Calculated properties

compound, space group, method, result, experimental value
tetragonal Ir4PtBe7, P4/mmm, r2SCAN+rVV10, ρ 13.68 g/cm³; formation energy with respect to competing phases 10 meV atom⁻¹; cohesive energy per atom 5.93 eV atom⁻¹; density of states at the Fermi level 0.27 per eV per atom, -
Cu3Au-type Ni3Sn, -, "r2SCAN, from the Fermi surface", direction-averaged plasma frequency 1.74 eV, -
Rb3Mn2Cl7, I4/mmm, r2SCAN+rVV10, largest site-resolved magnetic moment 4.37 μ_B; spontaneous magnetization 0.00 T; min(E_non-FM) − EFM -63 meV per magnetic atom, "ordered moment = 4.3 μB (Sr3Ti2O7 type, for Mn, along c, precipitated from solution, neutron diffraction)"
monoclinic ordered Sn0.375Si0.625, Pm, SevenNet-l3i5 (machine-learned potential), formation energy from the elements 0.16 eV atom⁻¹, -